Computed values

Compound	Space group	System	Method	Remark	Result	measured
double perovskite barium yttrium niobate	-	+1.6% biaxial strain in the (001) plane	PBEsol	doubtful	hole effective mass (harmonic mean over directions) 1.427 m₀	-
Nb$_{0.78}$Ga$_{0.15}$Si$_{0.07}$O$_{2.315}$ glass	-	-	r²SCAN+rVV10	a learned potential made the glass; this method failed its lab check; its conductivities tend to be low	Allen-Feldman thermal conductivity at 600 K 0.870 W/m·K	-
B$_{3}$Cd$_{4}$GdO$_{10}$	Cm, #8	-	BEEF-vdW	-	E$_{form}$ -2.04 eV/atom	-
FeGe$_{2}$In$_{3}$Sc$_{3}$	P$\bar{6}$2m, #189	-	r2SCAN	-	E$_{form}$ -0.46 eV/atom	-
HgSe$_{2}$Zn	Pmn2$_{1}$, #31	-	r²SCAN+rVV10	-	B/G 3.10; longitudinal sound velocity 3.48 km/s; shear-wave speed c$_{s}$ 1.65 km/s; average sound velocity 1.86 km/s; Debye temperature θ$_{D}$ 188 K; minimum lattice thermal conductivity κ$_{min}$ 0.44 W/m·K	-
Cu$_{2}$MoNi	P4/mmm, #123	-	BLYP	-	DOS within ~0.2 eV of E$_{F}$ 1.498 states/eV per atom; average v$_{F}$ 2.460 10⁵ m/s	-
lanthanum sulfofluoride	P$\bar{6}$m2, #187	selenium substituting for fluorine (Se$_\text{F}$), 1 in 18	HSE06	-	theoretical largest energy gap near the Fermi level 1.384 eV; total spin moment per cell 1 μB; maximum atom-resolved spin moment 0.367 μB	undoped LaSF (tetragonal, PbFCl type, P4/nmm): optical gap 3.0 eV (diffuse reflectance)
C6H12CoN8O8	P-1	-	HSE06	-	theoretical E$_{g}$ (direct) 3.80 eV	-
Ag$_{2}$BaF$_{6}$Pd	C2/m, #12	barium monovacancy (V$_\text{Ba}$), in the growth that favours it most	r²SCAN with HSE06 band edges	-	E$_{form}$ (E$_{F}$ at midgap) 0.12 eV	-
Ca2Bi	I4/mmm	(101) surface, ending in Ca over Bi, from the bulk band edges	r²SCAN+rVV10	-	conduction band minimum below the vacuum level 2.44 eV	-
CH$_{7}$N$_{7}$O$_{4}$	Pc, #7	-	r²SCAN+rVV10	-	hull distance 481 meV per atom; atomization energy per atom 3.84 eV/atom; ρ 1.80 g/cm^3	-
PdPtScZn	I$\bar{4}$m2, #119	-	r2SCAN	-	d$_{NN}$(Pd–Zn) 2.76 Å; d$_{NN}$(Sc–Pd) 2.76 Å; d$_{NN}$(Sc–Pt) 2.76 Å	-
C$_{4}$MoTi$_{4}$	I4/m, #87	-	r2SCAN	-	magnetic moment 0.00 μB/atom	-
Hf$_{3}$O$_{8}$Zr	P1, #1	-	r2SCAN	-	upper bound on the polarization switching barrier 60.7 meV per atom; upper bound to the double-well depth of the polar distortion 26.9 meV per atom; upper bound on the ideal switching field 69.3 MV/cm; E$_{nonpolar}$ − E$_{polar}$ 55.6 meV per atom	-
GdK$_{2}$O$_{8}$RbV$_{2}$	P$\bar{3}$m1, #164	-	r2SCAN	-	⟨V$_{Bader}$⟩(Rb) 26.6 Å3; ⟨V$_{Bader}$⟩(K) 19.3 Å3; ⟨V$_{Bader}$⟩(Gd) 14.5 Å3; ⟨V$_{Bader}$⟩(V) 7.6 Å3; ⟨V$_{Bader}$⟩(O) 17.8 Å3	-
Al$_{2}$NP	Cm, #8	-3% uniaxial strain along [100]	HSE06	-	theoretical E$_{g}$ 0.95 eV	-
AlCuInLiSe$_{4}$	I$\bar{4}$, #82	-	PBEsol	-	E$_{form}$ -0.72 eV/atom	-
CrRh$_{9}$VW	R3m, #160	-	r²SCAN with spin–orbit coupling	-	m$_{orb}$(W) for M ∥ c 0.004 μB; orbital moment per W atom (M ∥ a) 0.002 μB	-
HgRaTe$_{2}$	I4/mcm, #140	-	r²SCAN+rVV10	-	bulk modulus K 25 GPa	-
Tb6Ni2Ga	Immm	-	r2SCAN	-	Tb-5d N(E$_{F}$) per eV per Tb atom 0.87; Ni-3d N(E$_{F}$) per eV per Ni atom 0.35; Ga-4s N(E$_{F}$) per eV per Ga atom 0.044; Ga-4p N(E$_{F}$) per eV per Ga atom 0.35	-
Sr6PdAu	R-3	-	r2SCAN	-	bulk modulus K 18 GPa	-
As$_{2}$BaHf	P6$_{3}$/mmc, #194	neutral hafnium self-interstitial (Hf$_\text{i}$), 32-atom cell, from the pure elements	PBEsol	-	defect formation enthalpy ΔH$_{f}$ 1.87 eV	-
BiCsO$_{5}$Sr$_{2}$	Immm, #71	-	GW (G₀W₀@r²SCAN)	-	median optical transition energy 9.842 eV	-
S$_{3}$SeSn$_{2}$	Pmn2$_{1}$, #31	-	r²SCAN+rVV10	-	d$_{NN}$(Sn–S) 2.57 Å; d$_{NN}$(Sn–Se) 2.68 Å	-